[DFT (r2SCAN)] Cs9 In5 Pt3 in P-6m2: total magnetic moment per formula unit = 0.00 μB
[DFT-PBE] Li2PbO3 in C2/m: total magnetic moment per formula unit = 0.00 μB
[rVV10] Fe7 Pd1 in Pmmm (remark: another spin order may be lower): total magnetic moment per formula unit = 18.07 μB
[DFT (r2SCAN)] BaPbMgTeO6 in F-43m: total magnetic moment per formula unit = 0.00 μB
[r2SCAN+rVV10] Fe3Cu in I4/mmm (remark: another spin order may be lower): total magnetic moment per formula unit = 8.42 μB
[DFT (r2SCAN)] Co1 Cu4 Pt1 in P-3m1 (remark: another spin order may be lower): total magnetic moment per formula unit = 1.82 μB
[DFT-PBE] O6 Pb2 Sb1 V1 in Amm2 (remark: another spin order may be lower): total magnetic moment per formula unit = 1.50 μB
[DFT (r2SCAN)] Sr3NdO4 in Pm-3m (remark: 4f moments left out): total magnetic moment per formula unit = 0.00 μB
[r2SCAN+U] Cr2 Mn3 O12 Si3 in Ia-3d: total magnetic moment per formula unit = 21.0 μB
[r2SCAN+rVV10] defect chalcopyrite HgGa2S4 in I-4: total magnetic moment per formula unit = 0.00 μB
[DFT (r2SCAN)] F4 Rb1 Tl1 in Pbcm: total magnetic moment per formula unit = 0.00 μB
[DFT (r2SCAN)] Y2IrO6 in P42/mnm: total magnetic moment per formula unit = 0.00 μB